LiAl5S8 (No. 216) by r2SCAN => energy above hull 5 meV/atom, cohesive energy 4.39 eV/atom, density 2.64 g/cm³ [lab value: Li0.5Al2.5S4 (alloy, spinel, Fd-3m): density = 2.65 g/cm³ (X-ray density)]
RbK2TaSe4 (No. 121) by r2SCAN+rVV10 => energy above hull 25 meV/atom, cohesive energy 4.03 eV/atom, density 4.22 g/cm³, formation energy with spin-orbit coupling -1.298 eV/atom
Fr2SbCl5 (No. 107) by r2SCAN+rVV10 => energy above hull 21 meV/atom, density 4.34 g/cm³, formation energy with spin-orbit coupling -1.740 eV/atom
Rb2Sr2(CO3)3 (I213) by r2SCAN => energy above hull 1 meV/atom, cohesive energy 5.59 eV/atom, density 3.67 g/cm³
K2NpPuTe4 (No. 10) by r2SCAN+rVV10 => energy above hull 32 meV/atom, cohesive energy 3.98 eV/atom, density 5.97 g/cm³
C16H19BrO3S (P-1) by r2SCAN+rVV10 => energy above hull 164 meV/atom, cohesive energy 4.72 eV/atom, density 1.68 g/cm³
Tl2CaPaTe4 (No. 10) by r2SCAN+rVV10 => energy above hull 22 meV/atom, cohesive energy 3.98 eV/atom, density 7.05 g/cm³, formation energy with spin-orbit coupling -0.975 eV/atom
Tm2MoSbO8 (No. 65) by r2SCAN+U (remark: 4f levels left out) => energy above hull 72 meV/atom, density 7.43 g/cm³, net moment without 4f moments 0.00 μB per formula unit, formation energy with spin-orbit coupling -2.784 eV/atom